Simulation summary

Within r²SCAN+rVV10, orthorhombic K2LiMgCl5 (Cmc2_1) is found to have a hole effective mass along a of 1.1 mₑ and a m_h* (∥ c) of 37 mₑ. Within DFT (r2SCAN), monoclinic Rb2KTlF4 (P2/m) is found to have a m*_h,b of 1.7 mₑ, a [10−1] hole mass of 4.4 mₑ and a [101] hole mass of 14 mₑ. Within DFT (r2SCAN), monoclinic Sr2CuF7 (C2/c) is found to have an effective hole mass along a direction tilted 11° from the c axis of 24 mₑ and a hole effective mass at 11 degrees from the direction perpendicular to the bc plane of 48 mₑ. orthorhombic Li4V(BO3)2 (Pnnm) was studied in r²SCAN+U, where its hole effective mass along a equals 39 mₑ. Within DFT (r2SCAN), tetragonal Fr2NiH4 (P4_2/mnm) is found to have an ab-plane hole mass of 26 mₑ and a m_h* (∥ c) of 13 mₑ. triclinic C6H24Ba2N2NiO24 (P-1) was studied in r²SCAN+U+rVV10, where its effective mass of holes in a direction inclined at 20° to [101] equals 7.1 mₑ and its effective mass of holes in a direction inclined at 3° to [10−1] equals 20 mₑ. Within DFT (r2SCAN), monoclinic Na3Np2TcN6 (C2/m) is found to have a m*_h,b of 0.16 mₑ. monoclinic SrCoF6 (C2/m) was studied in r²SCAN+U, where its m*_h,b equals 4.6 mₑ, its hole mass 24° off the a-axis equals 5.8 mₑ and its effective hole mass along a direction tilted 24° from the normal to the a–b plane equals 20 mₑ. Ti3Pd4As4 (I-42m) was studied in DFT (r2SCAN), where its ab-plane hole mass equals 0.96 mₑ and its m_h* (∥ c) equals 0.97 mₑ. Within r²SCAN+rVV10, SnSi2Te6 (C2/c) is found to have a m_h* (∥ c) of 0.18 mₑ, a hole effective mass perpendicular to the bc plane of 0.43 mₑ and a m*_h,b of 1.6 mₑ. Within DFT (r2SCAN), hexagonal La3BeTiS7 (P6_3) is found to have an ab-plane hole mass of 32 mₑ and a m_h* (∥ c) of 0.57 mₑ. Within r²SCAN+U, Ac2ZnMnO6 (C2/m) is found to have a m*_h,b of 1.0 mₑ, a hole effective mass at 5 degrees from the direction perpendicular to the bc plane of 1.1 mₑ and an effective hole mass along a direction tilted 5° from the c axis of 1.4 mₑ. triclinic NbS2ICl (P-1) was studied in r²SCAN+rVV10, where its hole effective mass at 20° from the b axis equals 2.5 mₑ, its effective mass of holes in a direction inclined at 9° to [1−11] equals 3.4 mₑ and its effective mass of holes in a direction inclined at 25° to [1−1−1] equals 8.7 mₑ. Within r²SCAN+rVV10, monoclinic yttrium(III) telluride (C2/c) is found to have an effective hole mass along a direction tilted 6° from the c axis of 0.31 mₑ, a m*_h,b of 0.51 mₑ and a hole effective mass at 6 degrees from the direction perpendicular to the bc plane of 0.60 mₑ. Within r²SCAN+rVV10, BaAl4Te7 (Pc) is found to have a hole mass 13° off the a-axis of 0.80 mₑ, a m*_h,b of 1.9 mₑ and an effective hole mass along a direction tilted 13° from the normal to the a–b plane of 3.6 mₑ. Within DFT (r2SCAN), Rb2PtF6 (P-3m1) is found to have an ab-plane hole mass of 15 mₑ and a m_h* (∥ c) of 6.8 mₑ. Within DFT (r2SCAN), BaPu(AsO4)2 (C2/m) is found to have a hole effective mass at 7 degrees from the direction perpendicular to the bc plane of 3.9 mₑ, an effective hole mass along a direction tilted 7° from the c axis of 10 mₑ and a m*_h,b of 13 mₑ. monoclinic Na2CdSnO4 (P2/m) was studied in DFT (r2SCAN), where its m*_h,b equals 1.0 mₑ and its hole effective mass at 6 degrees from the direction perpendicular to the bc plane equals 18 mₑ. rhombohedral GaAlAsP (R3m) was studied in DFT (r2SCAN), where its ab-plane hole mass equals 0.37 mₑ and its m_h* (∥ c) equals 0.91 mₑ. Within DFT (r2SCAN), Cd3(AsO4)2 (P-1) is found to have an effective hole mass along a direction tilted 16° from the normal to the a–b plane of 2.1 mₑ, a hole effective mass at 14° from the b axis of 3.1 mₑ and a hole effective mass at 19 degrees from the direction perpendicular to the bc plane of 9.0 mₑ. Within r²SCAN+rVV10, monoclinic Sr4BiSbBr2 (P2/m) is found to have a m*_h,b of 0.68 mₑ, an effective hole mass along a direction tilted 9° from the c axis of 1.6 mₑ and a hole effective mass at 9 degrees from the direction perpendicular to the bc plane of 2.7 mₑ. Within DFT (r2SCAN), rhombohedral Li3YSe3 (R-3) is found to have an ab-plane hole mass of 1.8 mₑ and a m_h* (∥ c) of 0.33 mₑ. triclinic C7H12Cl3NO4 (P-1) was studied in r²SCAN+rVV10, where its effective mass of holes in a direction inclined at 24° to [110] equals 5.0 mₑ and its effective mass of holes in a direction inclined at 15° to [1−10] equals 20 mₑ. WMo2Br12 (P-31m) was studied in r²SCAN+U+rVV10, where its ab-plane hole mass equals 4.7 mₑ and its m_h* (∥ c) equals 3.0 mₑ. Within DFT (r2SCAN), orthorhombic K2SrOsO5 (Immm) is found to have a m*_h,b of 3.3 mₑ and a hole effective mass along a of 3.6 mₑ. triclinic C2H6N2S (P-1) was studied in r²SCAN+rVV10, where its effective mass of holes in a direction inclined at 3° to [011] equals 2.7 mₑ, its hole effective mass at 11 degrees from the direction perpendicular to the bc plane equals 3.9 mₑ and its effective mass of holes in a direction inclined at 12° to [01−1] equals 8.4 mₑ. orthorhombic Y2PoSe2 (Immm) was studied in r²SCAN+rVV10, where its hole effective mass along a equals 0.20 mₑ, its m_h* (∥ c) equals 0.52 mₑ and its m*_h,b equals 1.2 mₑ. Within r²SCAN+U, monoclinic manganese(III) oxide (C2/c) is found to have an effective mass of holes in a direction inclined at 13° to [10−1] of 3.9 mₑ, a m*_h,b of 4.0 mₑ and an effective mass of holes in a direction inclined at 14° to [101] of 12 mₑ. monoclinic Y(HF)(BF4)2F (P2_1/m) was studied in DFT (r2SCAN), where its m*_h,b equals 2.1 mₑ and its [101] hole mass equals 23 mₑ. Within r²SCAN+rVV10, rhombohedral NbHPo2 (R3m) is found to have an ab-plane hole mass of 0.32 mₑ and a m_h* (∥ c) of 0.88 mₑ. monoclinic FrTa(AsO4)2 (C2/m) was studied in DFT (r2SCAN), where its m*_h,b equals 3.2 mₑ, its effective hole mass along a direction tilted 12° from the normal to the a–b plane equals 7.3 mₑ and its hole mass 12° off the a-axis equals 11 mₑ. NaLa3SiS7 (P63) was studied in DFT (r2SCAN), where its ab-plane hole mass equals 2.5 mₑ and its m_h* (∥ c) equals 0.84 mₑ.